Simulation summary

RuNi3Si2 in P4mm
functional: DFT (PBEsol)
volume: 12 Å³ per atom

monoclinic KSbI4 in C2/m
functional: r²SCAN shifted to the HSE06 gap+SOC
refractive index at long wavelengths: 2.47
electronic permittivity: 6.09
refractive index at 589 nm: 2.92
birefringence at long wavelengths: 0.134
birefringence at 589 nm: 0.285
onset of direct absorption at 1 per μm: 1.94 eV

monoclinic Sc4RhPt5 in C2/m
functional: DFT (r2SCAN)
elastic constant (C46): 5.2 GPa

orthorhombic MgScGaO4 in Imma
functional: DFT (r2SCAN)
electrons per atom (filled shells, O 2p): 5.1
band centre from the valence band top (filled shells, O 2p): -1.92 eV

orthorhombic ScC in Pnma
functional: DFT (r2SCAN)
shear modulus: 103 GPa
Young's modulus: 254 GPa

triclinic C10H24Br3HgN in P-1
functional: r²SCAN+rVV10
electrons per atom (filled shells, N 2p): 3.0
band centre from the valence band top (filled shells, N 2p): -6.72 eV
electrons per atom (filled shells, H 1s): 0.7
band centre from the valence band top (filled shells, H 1s): -4.89 eV
electrons per atom (filled shells, Hg 5d): 10
band centre from the valence band top (filled shells, Hg 5d): -5.40 eV

monoclinic Ba2Ti3O8 in C2/m
functional: DFT (r2SCAN)
formation energy: -3.3 eV per atom

TlLuTe2 in R-3m
functional: r²SCAN+rVV10
bulk over shear modulus: 1.62
longitudinal sound speed: 2.93 km/s
transverse sound speed: 1.70 km/s
mean sound speed: 1.89 km/s
Debye temperature: 176 K
minimum lattice thermal conductivity: 0.34 W/(m K)

hexagonal Mg2HfZn6 in P6/mmm
functional: DFT (PBEsol)
lowest optical phonon at the zone centre (negative if imaginary): 77.34 cm⁻¹
resistivity from phonons at 300 K (in the basal plane): 26.43 μΩ cm
resistivity from phonons at 300 K (along c): 16.77 μΩ cm
electron-phonon coupling constant λ: 0.711
electrons' mean free path at 300 K: 5.059 nm

RbDyS2 in R-3m
functional: r²SCAN+rVV10
rms displacement along one axis at 298 K (Rb): 0.121 Å
rms displacement along one axis at 298 K (Dy): 0.085 Å
rms displacement along one axis at 298 K (S): 0.091 Å

NiZnGa in P42/mmc
functional: DFT (r2SCAN)
formation energy: -0.3 eV per atom

orthorhombic Sc5SbS4(010) in Immm, Sc5SbS4-terminated, with Sc5SbS4 beneath
functional: DFT (r2SCAN)
work function: 2.9 eV